Simulation summary

With r²SCAN, we obtain for Mn2As [P4/nmm] a volumetric mass density of 6.52 g cm⁻³.
Calculations on Hg7MgTe8 [F-43m, #216] with r²SCAN+rVV10 yield a volumetric mass density of 7.35 g cm⁻³, a formation energy ΔEcp relative to the most competing phases of 7 meV/atom, a cohesive energy of 1.95 eV/atom and an electronic density of states at the Fermi level N(EF) of 0.00 per eV per atom.
Calculations on ScZrRuPt [F-43m] (+1% biaxial strain in the (001) plane) with r²SCAN yield a volumetric mass density of 10.28 g cm⁻³, a mean distance to the closest neighbouring atom of 2.831 Å, a d_min(Ru–first shell) of 2.831 Å, a largest Ru–ligand distance in the first coordination shell of 2.831 Å and a relative change in the (001) interplanar spacing of -2.128 %.
Calculations on TaNbVW [F-43m] with r²SCAN yield a volumetric mass density of 13.03 g cm⁻³, a mean distance to the closest neighbouring atom of 2.761 Å, a cell parameter a of 6.376 Å and a ⟨d⟩ from the Ta site to its 8 NNs of 2.761 Å. In experiments on TaNbVW (Im-3m), the density is 12.65 g/cm³ (polycrystal, as-cast).
Calculations on glassy Ge0.5Te0.23Se0.27 with r²SCAN+rVV10 (remark: a learned potential made the glass) yield a gravimetric density of 5.181 g cm⁻³, a Young's modulus of 32.277 GPa, a mean coordination of 3.027, an avg. bond length of 2.595 Å and a ΔE_form of -0.031 eV/atom.
Calculations on Mo3C2H [P-6m2, #187] with r²SCAN yield a volumetric mass density of 8.83 g cm⁻³, a formation energy ΔEcp relative to the most competing phases of 55 meV/atom, a cohesive energy of 5.85 eV/atom and an electronic density of states at the Fermi level N(EF) of 0.33 per eV per atom.
Calculations on glassy Zn0.56Ge0.3W0.14O1.58 with r²SCAN+rVV10 (remark: a learned potential made the glass) yield a specific mass of 5.46 g cm⁻³.
With r²SCAN, we obtain for HgAg5Ti [P4mm, #99] a volumetric mass density of 10.57 g cm⁻³, a formation energy ΔEcp relative to the most competing phases of 8 meV/atom, a cohesive energy of 2.81 eV/atom and an electronic density of states at the Fermi level N(EF) of 0.38 per eV per atom.
With r²SCAN+rVV10, we obtain for glassy Hf0.52Ba0.48O1.52 (remark: a learned potential made the glass) a specific mass of 7.02 g cm⁻³.
Calculations on WGa3N5 [Pc, #7] with r²SCAN yield a volumetric mass density of 7.49 g cm⁻³, a formation energy ΔEcp relative to the most competing phases of 93 meV/atom and a cohesive energy of 4.99 eV/atom.
With r²SCAN, we obtain for Ti2Hf4Si3Ge [Cm, #8] a volumetric mass density of 9.133 g cm⁻³, a mean distance to the closest neighbouring atom of 2.541 Å, a cell parameter a of 10.89 Å, a b of 3.765 Å, a length of lattice vector c of 9.722 Å and a conventional-cell β of 118.2 degrees.
With r²SCAN, we obtain for Cu3Y2 [Cmcm, #63] a volumetric mass density of 6.24 g cm⁻³, a cohesive energy of 4.21 eV/atom and an electronic density of states at the Fermi level N(EF) of 0.602 per eV per atom.